crystal & space group & theory & result \\
\hline
CoNbO4 & C2/m, no. 12 & BEEF-vdW & volume of the unit cell 292.6 Å³; number of atoms in the cell 24 \\
α-quartz silicon(IV) oxide & P3121, no. 152 & GGA-PBE & volume of the unit cell 120.4 Å³; number of atoms in the cell 9 \\
TiMnFeSi & F-43m, no. 216 & r²SCAN & volume of the unit cell (Z = 4) 184.5 Å³ \\
CdPtO3 & Cmcm, no. 63 & HSE & volume of the unit cell 225.6 Å³; number of formula units Z 4 \\
MgZn5CdSe7 & Cm, no. 8 & r2SCAN+rVV10 & volume of the unit cell 663.3 Å³; number of atoms in the cell 28 \\
Nb10MnRe & I4/mmm, no. 139 & HSE & volume of the unit cell 406.5 Å³; number of atoms in the cell 24 \\
Lu4CS2 & Cmmm, no. 65 & r²SCAN & volume of the unit cell 287.2 Å³; number of atoms in the cell 14 \\
BaMgBiF & P4/nmm, no. 129 & PET-MAD-S 1.6 (machine-learned potential) & volume of the unit cell 215.7 Å³; number of formula units Z 2 \\
Lu2VAsS8 & I-4m2, no. 119 & SevenNet-0 (machine-learned potential) & volume of the unit cell (Z = 2) 576.7 Å³ \\
CrAl & Fd-3m, no. 227 & r2SCAN+rVV10 & volume of the unit cell 218.9 Å³; number of formula units Z 8 \\
CsRbTeSe & P3m1, no. 156 & PET-OMAD-S (machine-learned potential) & volume of the unit cell 172.4 Å³; number of atoms in the cell 4; volume per atom 43.11 Å³ \\
V5Fe & Cmmm, no. 65 & HSE03+SOC & volume of the unit cell 148.3 Å³; number of formula units Z 2 \\
Mg3CdO4 & Pmmm & vdW-DF3-opt1 & volume of the unit cell 83.70 Å³; number of atoms in the cell 8 \\
Ag2SbS3 & Imm2 & r2SCAN+rVV10 & volume of the unit cell 274.7 Å³; number of atoms in the cell 12; volume per atom 22.89 Å³ \\
Ti2Rh5Al & Pbam & GGA-PBEsol & volume of the unit cell (16 atoms) 219.7 Å³; volume per atom 13.73 Å³ \\
ZnHg3Se4 & Cm, no. 8 & MACE-MPA-0 (machine-learned potential) & volume of the unit cell 464.3 Å³; number of formula units Z 2; volume per atom 29.02 Å³ \\
Mg3Cd5S8 & R3m, no. 160 & MACE-MPA-0 (machine-learned potential) & volume of the unit cell (hexagonal axes) 1205 Å³; number of formula units Z 3 \\
ReNiAs & F-43m & GGA-PBEsol & volume of the unit cell 175.9 Å³; number of atoms in the cell 12; volume per atom 14.66 Å³ \\
ScMg2Cu9 & R-3m, no. 166 & r²SCAN & volume of the unit cell (hexagonal axes, Z = 3) 497.2 Å³ \\
Tl2SbBi & P4/mmm, no. 123 & PBE+D3(BJ) & volume of the unit cell 118.2 Å³; number of formula units Z 1; volume per atom 29.54 Å³ \\
B6O (hexaboron monoxide) & R-3m, no. 166 & optB86b-vdW & volume of the unit cell (hexagonal axes, Z = 6) 309.1 Å³ \\
BaP2 & I41/amd & GGA-PBEsol & volume of the unit cell (12 atoms) 287.1 Å³; volume per atom 23.92 Å³ \\
Mg4SSe3 & Cm & MACE-MPA-0 (machine-learned potential) & volume of the unit cell 418.9 Å³; number of formula units Z 2 \\
C2N2Se & Cmce, no. 64 & r2SCAN+rVV10 & volume of the unit cell (40 atoms) 806.8 Å³; volume per atom 20.17 Å³ \\
MgCdZn4S6 & Cm, no. 8 & r²SCAN & volume of the unit cell 500.7 Å³; number of formula units Z 2 \\
In5GaAs2Sb4 & C2 & r2SCAN+D3(BJ)-ATM & volume of the unit cell (24 atoms) 752.9 Å³; volume per atom 31.37 Å³ \\
Sc2BiSbO8 & Cmmm, no. 65 & r2SCAN+D3(BJ)-ATM & volume of the unit cell (Z = 2) 294.7 Å³ \\
MgCdZn2S4 & P3m1, no. 156 & WC & volume of the unit cell (8 atoms) 174.1 Å³; volume per atom 21.77 Å³ \\
Sc2NiGa & P4/mmm, no. 123 & r²SCAN & volume of the unit cell (Z = 1) 68.82 Å³ \\
Hf5C4O & R-3m, no. 166 & r2SCAN+D3(BJ)-ATM & volume of the unit cell (hexagonal axes) 370.1 Å³; number of atoms in the cell 30 \\
Ca7NbSi2N9 & P21/m & r²SCAN & volume of the unit cell (38 atoms) 533.5 Å³ \\
La2Rh4AuSb3 & P-4m2 & r²SCAN & volume of the unit cell 213.3 Å³; number of formula units Z 1; volume per atom 21.33 Å³ \\